r2SCAN+rVV10 gives β-MoTe2(001) deposited on tetragonal CoSn2(100) a W_sep of 0.50 J/m², a minimum interfacial distance of 2.92 angstrom and a work function of MoTe2 minus that of CoSn2 of 0.36 eV. DFT (r2SCAN) gives monoclinic La2Pt5Ge (Cm, no. 8) a n(La 5d) per atom summed over filled states of 2.0, an occupied La 5d band centre relative to EF of -3.44 eV, a n(La 4f) per atom summed over filled states of 0.2, an occupied La 4f band centre relative to EF of -2.74 eV, a n(Pt 5d) per atom summed over filled states of 9.0 and an occupied Pt 5d band centre relative to EF of -3.47 eV. DFT (r2SCAN) predicts that rhombohedral BaSr3In3 (R-3m, no. 166) has a D(EF) of 0.78 per eV per atom. DFT (r2SCAN) predicts that monoclinic MgAg8Al2 (C2/m, no. 12) has a D(EF) of 0.24 per eV per atom. HSE06 with spin–orbit coupling predicts that the GaAs/GaAs0.375P0.3125Sb0.3125 heterojunction on GaAs(001) has a conduction-band offset (GaAs0.375P0.3125Sb0.3125 minus GaAs) of 0.252 eV, a valence-band offset (GaAs minus GaAs0.375P0.3125Sb0.3125) of -0.295 eV, a calculated band gap of GaAs of 1.304 eV and a calculated band gap of GaAs0.375P0.3125Sb0.3125 of 1.262 eV. DFT (r2SCAN) predicts that Y5Ga3 (P63/mcm) has a total magnetic moment per atom of 0.11 μB/atom. SevenNet-l3i5+D3(BJ) (machine-learned potential) gives orthorhombic BaCaPb (Pnma, no. 62) (-1.5% biaxial strain in the (100) plane) a strain energy per atom of 2.251 meV atom⁻¹ and a mean in-plane stress (negative in compression) of -0.648 GPa. DFT (r2SCAN) gives tetragonal Ti4Ru (I4/m, no. 87) a density of states within about 0.2 eV of the Fermi energy of 1.256 states/eV per atom. DFT (r2SCAN) gives AlP (P42/mnm) (at 600 K) a third-order force as a percentage of the second-order force for classical thermal displacements of 24, a % of heat-carrying phonon scattering from 4ph processes of 17 and a coherence contribution to lattice thermal conductivity in percent of 1. DFT (r2SCAN) predicts that tetragonal YTiIr2Al (I-4m2, no. 119) (remark: metallic, and in good metals electrons carry most of the heat) has a ratio of bulk to shear moduli (K/G) of 5.72, a P-wave velocity VP of 4.38 km s⁻¹, a shear wave velocity of 1.65 km s⁻¹, an average sound velocity of 1.87 km s⁻¹, a Debye temperature θD of 211 K and a theoretical minimum κL of 0.61 W/mK. DFT (r2SCAN) predicts that tetragonal CaPt2Si2 (I4/mmm, no. 139) has an energy width ΔE of the hyperbolic window of 0.00 eV and an average imaginary part of the interband relative permittivity (800–2500 nm) of 34. PET-OMat-S (machine-learned potential) predicts that TaGaAl2 (I4/mmm) has a lowest zone-center optical phonon frequency (negative if imaginary) of 106.1 cm^-1. DFT (r2SCAN) gives the (10-11) facet of hexagonal Mg5Rh2 (P6_3/mmc, no. 194) (terminated by Mg over 2 Rh) an electron work function of 3.65 eV. DFT (r2SCAN) gives orthorhombic TiNiRuPt (Pmmm, no. 47) a colour parameter L* of 85, a CIELAB a* of -1, a b* (CIELAB color) of 0.00 and a chroma (C*ab) of 2. DFT (r2SCAN) gives orthorhombic PbMgF4 (Cmc2_1, no. 36) a mean Pb Bader volume of 20.5 Å3, a mean Mg Bader volume of 4.4 Å3 and a mean F Bader volume of 14.0 Å3. DFT (r2SCAN) gives tetragonal Mg4AuIn2 (I4/mmm, no. 139) an average volume per atom of 22.2 Å³ per atom.